DFT results

Compound  Symmetry  Functional  Result
SrTaO2N  No. 9  r²SCAN  m_h* along a 0.65 m0; hole eff. mass (b direction) 0.69 m0
Na2CeCo3F12 (sodium cerium cobalt fluoride)  No. 166  r2SCAN+U  electric field gradient V_zz at Na 1.77 ×10²¹ V/m²; Na quadrupolar asymmetry parameter η_Q 0.00; size of the Na NMR quadrupolar coupling C_Q 4.45 MHz; highest pure quadrupole resonance frequency of sodium 2.23 MHz; electric field gradient V_zz at Co 6.67 ×10²¹ V/m²; Co quadrupolar asymmetry parameter η_Q 0.86
intermetallic NbRuAu  No. 63  r²SCAN  size of the Ru NMR quadrupolar coupling C_Q 51.4 MHz; highest pure quadrupole resonance frequency of ruthenium 14.7 MHz
KTi2Br6 (potassium titanium bromide)  No. 12  r2SCAN+U+rVV10 shifted to the HSE06 gap  index of refraction along b at a wavelength of 589 nm 1.53; index of refraction at 589 nm almost perpendicular to the ab-plane 1.90; n(589 nm) at 7° from the a axis 1.95